r2SCAN run on orthorhombic MnNF (space group Pmn2₁, #31) finished: maximum first-shell N–neighbour separation r_max = 1.832 Å